MgSrBaAs2 (Cmc2_1), mobile electrons | r2SCAN + SOC | Seebeck coefficient at 600 K and a carrier concentration of 1e+18 cm⁻³ -491 uV/K | Seebeck coefficient at 600 K and a carrier concentration of 1e+19 cm⁻³ -296 uV/K | Seebeck coefficient at 600 K and a carrier concentration of 1e+20 cm⁻³ -126 uV/K | Seebeck coefficient at 600 K and a carrier concentration of 1e+21 cm⁻³ -63 uV/K
NpMnRa2O6 (Fm-3m) | r2SCAN+U | E_hull 0.0 meV per atom | mass per unit volume 8.99 g/cm³ | spin-orbit-corrected formation energy per atom -3.100 eV per atom
GaNi9As2 (P4/mmm) | r2SCAN meta-GGA | imaginary part of the interband dielectric function at 3 eV 9.3 | imaginary part of the interband dielectric function at 5 eV 9.5
tri-α-PbO2-type zinc tantalate, hole carriers | r2SCAN + SOC | maximum S²σ/τ at 300 K 9.3 ×10¹⁰ W/(m K² s) | maximum S²σ/τ at 600 K 15 ×10¹⁰ W/(m K² s) | maximum S²σ/τ at 900 K 16 ×10¹⁰ W/(m K² s)
ordered HgSe0.8Te0.2 (R3m), -1.2% uniaxial strain along [0001] | r2SCAN meta-GGA | E_strain 0.750 meV per atom | uniaxial normal stress (compression negative) -0.643 GPa
CaScSe2 (R-3m), on the lattice of CaYSe2 | HSE06 hybrid DFT | computed E_gap 0.00 eV
Ba3Sb2 (P-3m1) | r2SCAN+rVV10 | per-atom electron population of the occupied Ba(5p) states 6.0 | barycentre of the filled part of the Ba 5p band referenced to the valence band edge Ev -13.89 eV | per-atom electron population of the occupied Sb(5s) states 1.8 | barycentre of the filled part of the Sb 5s band referenced to the valence band edge Ev -8.07 eV | per-atom electron population of the occupied Sb(5p) states 5.0 | barycentre of the filled part of the Sb 5p band referenced to the valence band edge Ev -1.28 eV
Y8C3Se4S (R-3m) | r2SCAN meta-GGA | free-carrier plasma energy without interband screening 3.35 eV | lowest of the three principal unscreened plasma energies 3.09 eV | lowest plasmon energy 1.24 eV | transparency bandwidth above the plasmon resonance 0.00 eV | total solar absorptance of an opaque surface 66 % | light transmittance τv of a 10 nm layer 51 %